DFT results

DFT-r2SCAN predicts that Mn₃Fe₄Pd₈Al₉ (P4/mmm) has a V/N of 13.6 Å³/atom.